[HSE06] PbSi3CGe3 (Pmm2): mean atomic volume = 20.2 Å3/atom
[r2SCAN+rVV10] Ca3InAs3 (Pnma): mean atomic volume = 25.6 Å3/atom
[PBEsol] W2GaC (R3m), +2.4% biaxial strain in the (0001) plane: mean atomic volume = 13.2 Å3/atom
[r2SCAN] LiLa2MnSe5 (Cmc21): mean atomic volume = 23.8 Å3/atom
[AM05] AuZrP2 (P4/nmm): mean atomic volume = 16.4 Å3/atom
[r2SCAN] WRh6Sb (P4/mmm): mean atomic volume = 14.6 Å3/atom
[HSE06+D3(BJ)] AuPSeS (P1): mean atomic volume = 21.4 Å3/atom
[r2SCAN] Y4ZnSi3 (Pmm2): mean atomic volume = 22.3 Å3/atom